Simulation summary

At the r²SCAN level, CuPd₄Sb₂ (P4/mmm) shows a theoretical band gap with SOC of 0.00 eV.
At the r²SCAN level, In6SnBi (P4/mmm) shows a total DOS at the Fermi energy calculated with SOC of 0.45 per eV per atom.
According to PET-OMAD-S (machine-learned potential), La3Ag2Al (P-3m1) has a wavenumber of the lowest-lying optical phonon at the Brillouin zone centre (negative if imaginary) of 29.65 1/cm.
According to r²SCAN, Na₃Li(SO₄)₂·6H₂O (R3c) has a G (polycrystalline average) of 16.5 GPa, an effective isotropic Young modulus Y of 42.7 GPa, a ν (polycrystalline) of 0.293, a C11 of 58.9 GPa, a C12 of 23.6 GPa and a C13 of 21.3 GPa.
At the r²SCAN level, the Si 2p core level of O₈SiZr₃ (I4̄2m) (reference: silicon, in space group 227) shows a binding energy relative to the valence band maximum of 99.43 eV, a shift in binding energy of 0.64 eV, a ΔBE (initial-state contribution) of -1.13 eV and a screening contribution to the core-level shift of 1.77 eV.
At the r²SCAN level, NaRb2TlCl6 (R-3) shows a volume per atom of 29.3 Å³/atom.
According to SOGGA, α-vanadium pentoxide (Pmmn) has a theoretical bandgap of 1.96 eV. When it is measured, the band gap is 2.2 eV (indirect).
According to r²SCAN, CaCuSn₃ (Cmmm) has an interband ε_2 at 0.5 eV of 81, an interband ε_2 at 0.75 eV of 40, an interband ε_2 at 1 eV of 30, an interband ε_2 at 1.25 eV of 22, an interband ε_2 at 1.5 eV of 23 and an interband ε_2 at 2 eV of 23.